| formula | symmetry | method | result |
|---|---|---|---|
| CuMgAlSe3 | Cm, no. 8 | SG4 | unit-cell volume 273.3 Å³; number of formula units Z 2 |
| KCl4F5 | I4/m | DFT (r2SCAN) | unit-cell volume (Z = 2) 423.0 Å³; volume per atom 21.15 Å³ |
| V5Ir | Cmmm | DFT (PBEsol) | unit-cell volume 156.0 Å³; number of formula units Z 2 |
| Al3In3Ga2P2As6 | Cm, no. 8 | DFT (r2SCAN) | unit-cell volume 772.8 Å³; number of formula units Z 2; volume per atom 24.15 Å³ |
| InBNP | Cm, no. 8 | r2SCAN+D3(BJ) | unit-cell volume (Z = 4) 249.4 Å³; volume per atom 15.59 Å³ |
| Y2AuCuSi2 | P-6m2 | DFT (PBEsol) | unit-cell volume (6 atoms) 114.8 Å³; volume per atom 19.13 Å³ |
| PbSiCSn | Pmm2, no. 25 | PET-OMat-S (machine-learned potential) | unit-cell volume 179.0 Å³; number of formula units Z 2 |
| M'-type TmTaO4 | - | r2SCAN+rVV10 | unit-cell volume (12 atoms) 141.1 Å³ |
| Ge2H7N3O2 | P-1, no. 2 | HSE06+D3(BJ) | unit-cell volume 300.4 Å³; number of atoms in the cell 28; volume per atom 10.73 Å³ |
| NbW4 | Fmmm, no. 69 | DFT (PBEsol) | unit-cell volume 320.1 Å³; number of formula units Z 4 |
| Hf2MnGa3 | Pbcm, no. 57 | DFT (PBE) | unit-cell volume 414.2 Å³; number of formula units Z 4 |
| MoIrZn | P4mm | hybrid DFT (HSE06) | unit-cell volume (6 atoms) 86.40 Å³ |
| La3Ni2N3P2 | I4/mmm, no. 139 | DFT (r2SCAN) | unit-cell volume (20 atoms) 309.5 Å³ |
| NaS | F-43m, no. 216 | DFT (PBEsol) | unit-cell volume 244.0 Å³; number of atoms in the cell 8 |
| Li2O | P42/mnm | DFT (r2SCAN) | unit-cell volume 55.98 Å³; number of atoms in the cell 6; volume per atom 9.330 Å³ |
| Mg2CdO3 | Immm, no. 71 | hybrid DFT (HSE06) | unit-cell volume (Z = 2) 128.0 Å³ |
| LiAg3Cl4 | P-43m, no. 215 | PET-OMat-S (machine-learned potential) | unit-cell volume 206.8 Å³; number of formula units Z 1; volume per atom 25.84 Å³ |
| cubic Ag2O | - | DFT-LDA | unit-cell volume 101.9 Å³; number of formula units Z 2 |
| Zr2OsCu | P4/mmm, no. 123 | DFT (PBE) | unit-cell volume 70.58 Å³; number of atoms in the cell 4; volume per atom 17.65 Å³ |
| SrMgSn2Al | I-4m2, no. 119 | DFT (r2SCAN) | unit-cell volume (10 atoms) 271.2 Å³ |
| rock-salt ScP | - | HISS | unit-cell volume (8 atoms) 149.5 Å³; volume per atom 18.69 Å³ |
| NiRu4Ir7 | P-1 | DFT (r2SCAN) | unit-cell volume (Z = 1) 164.5 Å³ |
| Cu2AuSbSe4 | I-42m, no. 121 | DFT (PBEsol) | unit-cell volume (16 atoms) 375.1 Å³; volume per atom 23.44 Å³ |
| Mg7Tl | P-6m2 | MACE-MPA-0 (machine-learned potential) | unit-cell volume 185.2 Å³; number of atoms in the cell 8; volume per atom 23.15 Å³ |
| Zr3Ge2O10 | I4_1/a, no. 88 | DFT (r2SCAN) | unit-cell volume 1289 Å³; number of formula units Z 8; volume per atom 10.74 Å³ |
| HfTi5C3 | P31m, no. 157 | hybrid DFT (HSE06) | unit-cell volume (Z = 1) 123.4 Å³ |
| Ta2WSnTe8 | P3m1 | vdW-DF3-opt2 | unit-cell volume 331.8 Å³; number of formula units Z 1; volume per atom 27.65 Å³ |
| FeCo2PdNi4 | P-4m2, no. 115 | RPBE | unit-cell volume 95.59 Å³; number of atoms in the cell 8 |
| NiRh2Ir8 | C2/m, no. 12 | DFT (r2SCAN) | unit-cell volume 304.3 Å³; number of atoms in the cell 22; volume per atom 13.83 Å³ |
| NaBa2AlO4 | Pnma, no. 62 | hybrid DFT (HSE06) | unit-cell volume 544.6 Å³; number of atoms in the cell 32; volume per atom 17.02 Å³ |
| Magnéli phase V9O17 | - | r2SCAN+U | unit-cell volume 521.6 Å³; number of atoms in the cell 52 |
| La2Ce2O7 | Fd-3m, no. 227 | hybrid DFT (HSE06) | unit-cell volume 1384 Å³; number of formula units Z 8 |